First-principles data

NaSrHfNbO6 [F-43m, No. 216] (+2% (001) biaxial strain) was studied in PBE0@PBE, where its theoretical band gap equals 5.0 eV.
In the lab, unstrained AlN (wurtzite, P63mc) shows a band gap of 6.2 eV (298 K). AlN [R3m] (+0.8% uniaxial strain along [0001]) was studied in HSE06, where its theoretical band gap equals 5.2 eV.
Within HSE06, SrNiScSe3 [Cmcm, No. 63] is found to have a theoretical band gap of 0.9 eV.
antifluorite Na2Te (lattice parameters and atomic positions from r2SCAN+rVV10) was studied in HSE06, where its theoretical band gap equals 2.9 eV.